Q: What does r2SCAN+U give for BaCa2V2O8 (space group P-3, trigonal)?
A: The unit cell volume (13 atoms) is 249.3 Å³ and the volume per atom is 19.18 Å³.

Task: estimate the PET-MAD-S 1.6 (machine-learned potential) result for YAg2Ga2 (space group I4/mmm, tetragonal).
Answer: unit cell volume 193.4 Å³ and number of atoms in the cell 10

Task: estimate the r2SCAN result for Ag9Zn2In (space group P4/mmm, tetragonal).
Answer: conventional cell volume (Z = 1) 205.2 Å³

Task: estimate the r2SCAN+SOC result for MgZn3La4Sn4 (space group C2/m, monoclinic).
Answer: cell volume V (24 atoms) 649.5 Å³ and volume per atom 27.06 Å³